Ba4Zr3S10 (I4/mmm) by r2SCAN+SOC (remark: The undoped crystal's own electrons and holes change the coefficient by 10 μV/K or more up to 10¹⁸ per cm³ at 600 K and up to 10¹⁹ at 900 K, and the second set's often at heavier doping and lower temperature too. Those values, of which some even have their sign reversed, hang on the gap, and on giving electrons and holes the same relaxation time. r2SCAN usually makes a gap too narrow. HSE06 gives these bands a gap of 1.18 eV) -> undoped conductivity over relaxation time (a, 600 K) 0.016 ×10¹⁸ per Ω m s, undoped conductivity over relaxation time (a, 900 K) 0.28 ×10¹⁸ per Ω m s